Simulation summary

According to MACE-MPA-0 (machine-learned potential), magnesiochromite (magnesium chromite) (remark: not the ground state) has a unit cell volume (Z = 8) of 607.9 Å³ and a volume per atom of 10.85 Å³. At the r2SCAN+U level, ytterbium chromite orthochromite shows a volume of the unit cell of 214.2 Å³ and a number of atoms in the cell of 20. According to r2SCAN+rVV10, francium thallium yttrium iodide (Fr2TlYI6) (space group Fm-3m) has a unit cell volume (Z = 4) of 1986 Å³. At the vdW-DF level, intermetallic SrIrZn (space group P-6m2) shows a volume of the unit cell of 73.32 Å³, a number of formula units Z of 1 and a volume per atom of 24.44 Å³. According to PBEsol, MoBaAsO6 (space group P-31m) has a unit cell volume of 257.4 Å³ and a number of atoms in the cell of 18. According to GFN1-xTB (tight binding), SC16 gallium arsenide (space group Pa-3) has a cell volume of 353.2 Å³ and a number of atoms in the cell of 16. At the PBEsol level, InGaAs2 (space group P3m1) shows a volume of the unit cell (4 atoms) of 101.6 Å³. According to optB88-vdW, niobium ditelluride (NbTe2) (space group R3m) has a unit cell volume (hexagonal axes) of 257.4 Å³ and a number of atoms in the cell of 9. At the PET-OMat-S (machine-learned potential) level, CrSnO4 (space group Cmmm) shows a cell volume of 135.1 Å³ and a number of atoms in the cell of 12. According to r2SCAN, intermetallic Lu3RhAl5 (space group P-62m) has a cell volume V (Z = 1) of 173.6 Å³ and a volume per atom of 19.29 Å³. According to LDA, niobium sulfide (Nb2S) (space group P4/nmm) has a unit cell volume of 96.98 Å³ and a number of formula units Z of 2. At the r2SCAN level, lithium neptunium fluoride (Li2NpF8) (space group I4/mmm) shows a unit-cell volume of 267.5 Å³ and a number of atoms in the cell of 22. At the r2SCAN+rVV10 level, MgNiGe3As4 (space group P-1) shows a conventional cell volume (72 atoms) of 1503 Å³. At the rSCAN level, BeHg3S4 (space group P-43m) shows a volume of the conventional unit cell of 180.3 Å³ and a number of formula units Z of 1. At the PBEsol level, AlGa3P2Sb2 (space group Pm) shows a conventional cell volume (8 atoms) of 192.4 Å³ and a volume per atom of 24.05 Å³. At the PET-OMat-S+D3(BJ) (machine-learned potential) level, Zn2Hg2SeTe3 (space group P1) shows a conventional cell volume (8 atoms) of 241.1 Å³ and a volume per atom of 30.13 Å³. At the r2SCAN level, intermetallic LaYRu4 (space group R3m) shows a unit cell volume (hexagonal axes) of 330.7 Å³ and a number of formula units Z of 3. At the r2SCAN level, CsNO2 (space group Imm2) shows a cell volume (Z = 2) of 204.1 Å³. According to rVV10, C4H5N2O3P (space group P2_1/c) has a conventional cell volume of 628.4 Å³ and a number of atoms in the cell of 60. At the vdW-DF3-opt2 level, Fe2P (space group P-62m) shows a unit-cell volume (9 atoms) of 96.84 Å³. At the r2SCAN level, intermetallic ScHf3Pt4 (space group Pm) shows a cell volume V (8 atoms) of 149.0 Å³. At the PET-MAD-S 1.6 (machine-learned potential) level, rutile hafnia shows a volume of the conventional unit cell (6 atoms) of 75.15 Å³. At the r2SCAN level, B19 PtMo shows a cell volume of 60.50 Å³, a number of formula units Z of 2 and a volume per atom of 15.12 Å³. According to MACE-MPA-0 (machine-learned potential), Cd2SSe (space group P3m1) has a cell volume of 113.0 Å³ and a number of formula units Z of 1.